DFT results

| Crystal | Space group | Functional | Result |
|---|---|---|---|
| RbK2IrH6 | Fm-3m, cubic | r²SCAN shifted to the HSE06 gap | refractive index n (λ → ∞) 1.79; clamped-ion dielectric permittivity ε(∞) 3.22; refractive index at 589 nm 1.83; Abbe value 29; threshold energy for direct absorption of 1 per micrometer 5.41 eV; computed absorption onset relative to the band gap 0.69 eV |
| BaBiO(BO3) | C2/m, monoclinic | r²SCAN shifted to the HSE06 gap | refractive index n (λ → ∞) 1.96; clamped-ion dielectric permittivity ε(∞) 3.84; refractive index at 589 nm 2.01; optical birefringence (λ → ∞) 0.096; Δn at 589 nm 0.108; Abbe value 28 |
| Ac(OH)2Cl | P21/m | r²SCAN shifted to the HSE06 gap | refractive index n (λ → ∞) 1.77; clamped-ion dielectric permittivity ε(∞) 3.12; refractive index at 589 nm 1.79; optical birefringence (λ → ∞) 0.021; Δn at 589 nm 0.021; Abbe value 55 |
| MgZnV4O10 | Amm2, orthorhombic | r²SCAN+U shifted to the HSE06 gap | refractive index n (λ → ∞) 1.94; clamped-ion dielectric permittivity ε(∞) 3.78; refractive index at 589 nm 1.99; optical birefringence (λ → ∞) 0.214; Δn at 589 nm 0.224; Abbe value 27 |
| Na3FeO4 | P2/c, monoclinic | r²SCAN+U shifted to the HSE06 gap | refractive index n (λ → ∞) 2.34; clamped-ion dielectric permittivity ε(∞) 5.47; refractive index at 589 nm 2.70; optical birefringence (λ → ∞) 0.309; Δn at 589 nm 0.538; threshold energy for direct absorption of 1 per micrometer 2.54 eV |
| Ge2S3Br2 | P-1 | r²SCAN+rVV10 shifted to the HSE06 gap | refractive index n (λ → ∞) 2.11; clamped-ion dielectric permittivity ε(∞) 4.45; refractive index at 589 nm 2.18; optical birefringence (λ → ∞) 0.013; Δn at 589 nm 0.015; Abbe value 20 |
| Gd4Al4O11 | P1, triclinic | r²SCAN shifted to the HSE06 gap | refractive index n (λ → ∞) 2.13; clamped-ion dielectric permittivity ε(∞) 4.54; refractive index at 589 nm 2.23; optical birefringence (λ → ∞) 0.083; Δn at 589 nm 0.128; threshold energy for direct absorption of 1 per micrometer 2.67 eV |
| NaAg2Cl5 | Cmcm, orthorhombic | r²SCAN+rVV10 shifted to the HSE06 gap | refractive index n (λ → ∞) 3.11; clamped-ion dielectric permittivity ε(∞) 9.68; optical birefringence (λ → ∞) 2.774; Δn at 589 nm 1.995; threshold energy for direct absorption of 1 per micrometer 1.44 eV; computed absorption onset relative to the band gap 0.17 eV |
| NaLiMnO3 | C2/m, monoclinic | r²SCAN+U shifted to the HSE06 gap | refractive index n (λ → ∞) 2.13; clamped-ion dielectric permittivity ε(∞) 4.54; refractive index at 589 nm 2.22; optical birefringence (λ → ∞) 0.184; Δn at 589 nm 0.218; Abbe value 16 |
| Mn5SnBr12 | C2/m, monoclinic | r²SCAN+U+rVV10 shifted to the HSE06 gap | refractive index n (λ → ∞) 2.03; clamped-ion dielectric permittivity ε(∞) 4.13; refractive index at 589 nm 2.10; optical birefringence (λ → ∞) 0.063; Δn at 589 nm 0.073; Abbe value 21 |
| Mn2FeNbO6 | R3, rhombohedral | r²SCAN+U shifted to the HSE06 gap | refractive index n (λ → ∞) 2.29; clamped-ion dielectric permittivity ε(∞) 5.24; refractive index at 589 nm 2.46; optical birefringence (λ → ∞) 0.132; Δn at 589 nm 0.196; Abbe value 6.4 |
| Ba4SiSb4 | P4_2/nmc, tetragonal | r²SCAN+rVV10 shifted to the HSE06 gap | refractive index n (λ → ∞) 3.20; clamped-ion dielectric permittivity ε(∞) 10.3; refractive index at 589 nm 3.48; optical birefringence (λ → ∞) 0.087; Δn at 589 nm 0.182; threshold energy for direct absorption of 1 per micrometer 1.02 eV |